NiRu$_5$ (P$\bar{3}$m1) by DFT (r2SCAN) -> unit-cell volume (Z = 2) 157.2 Å³
SnNiCuAg (Pmmm) by DFT-PBEsol -> volume of the conventional unit cell 58.71 Å³, number of atoms in the cell 4, volume per atom 14.68 Å³
ZrTi$_2$Sr$_3$O$_9$ (P$\bar{3}$m1) by DFT-PBEsol -> conventional cell volume 187.7 Å³, number of formula units Z 1
β1-Ni$_3$Si by optB88-vdW -> unit cell volume (4 atoms) 43.17 Å³
CdFe16Ge7O32 (P-43m) by r2SCAN+U -> volume of the conventional unit cell (56 atoms) 609.3 Å³, volume per atom 10.88 Å³
Cd$_2$Ni$_3$Pt$_3$ (Pmmm) by DFT-PBEsol -> unit cell volume 113.5 Å³, number of formula units Z 1, volume per atom 14.19 Å³
MgIrGe (P-62m) by DFT (r2SCAN) -> volume of the unit cell (9 atoms) 143.1 Å³
Y4Au3Ga (Pmm2) by DFT (r2SCAN) -> unit cell volume 190.5 Å³, number of formula units Z 1, volume per atom 23.81 Å³
CsCl-type ScMg by DFT (LDA) -> unit cell volume 44.21 Å³, number of formula units Z 1, volume per atom 22.11 Å³
L10 PtCo (P4/mmm) by DFT-PBEsol -> volume of the unit cell 25.89 Å³, number of atoms in the cell 2
CdFrP (P4/nmm) by DFT-PBEsol -> volume of the unit cell 180.2 Å³, number of formula units Z 2, volume per atom 30.04 Å³
MoNb$_2$Ti$_3$ (C2/m) by DFT (r2SCAN) -> volume of the unit cell (Z = 2) 204.7 Å³
NbNi9Al2 (P4/mmm) by PET-OMat-S (machine-learned potential) -> volume of the unit cell 139.3 Å³, number of formula units Z 1
ordered GaTe$_{0.5}$S$_{0.5}$ (R3m) by PET-OMat-S (machine-learned potential) -> cell volume (hexagonal axes, 12 atoms) 275.1 Å³, volume per atom 22.92 Å³
MnP-type NiSi (Pnma) by DFT-PBEsol -> unit cell volume 94.45 Å³, number of formula units Z 4
Pu$_2$AsCl$_2$ (P$\bar{3}$m1) by r2SCAN+rVV10 -> unit cell volume 136.1 Å³, number of formula units Z 1, volume per atom 27.21 Å³
ordered Zn$_{0.75}$Hg$_{0.25}$Se (Cm) by DFT (r2SCAN) -> cell volume 389.2 Å³, number of atoms in the cell 16, volume per atom 24.32 Å³
cubic MgCuMn4O8 (F-43m, #216) by DFT-PBEsol -> cell volume 541.8 Å³, number of atoms in the cell 56
RhRu$_4$MoNb$_2$ (P4/mmm) by DFT-PBEsol -> unit-cell volume (Z = 1) 116.5 Å³, volume per atom 14.56 Å³
AlNi$_4$La$_2$Si$_3$ (P$\bar{4}$m2) by DFT-PBEsol -> unit cell volume 160.0 Å³, number of atoms in the cell 10
Cu$_2$Si$_5$O$_{11}$ (P222$_1$) by r2SCAN+U+rVV10 -> unit cell volume 542.2 Å³, number of atoms in the cell 36, volume per atom 15.06 Å³
Cu$_3$InS$_3$ (R$\bar{3}$) by DFT-PBEsol -> unit cell volume (hexagonal axes, 42 atoms) 716.2 Å³, volume per atom 17.05 Å³
Be$_2$Ge$_2$PBi$_3$ (C2) by DFT (r2SCAN) -> volume of the conventional unit cell (Z = 2) 400.5 Å³
PbSiCSn (R3m) by rVV10 -> volume of the unit cell (hexagonal axes) 250.6 Å³, number of formula units Z 3